tetragonal Mn5In2Al (I4/mmm) was studied in r²SCAN-L, where its near-Fermi-level density of states (DOS, window half-width ≈ 0.2 eV) equals 0.623 states/eV per atom, its spin polarization near the Fermi level equals -22.61 % and its maximum local spin moment equals 2.588 μ_B.
Within hybrid DFT (HSE06), Sr2Au2Bi (Immm) is found to have a near-Fermi-level density of states (DOS, window half-width ≈ 0.2 eV) of 0.362 states/eV per atom.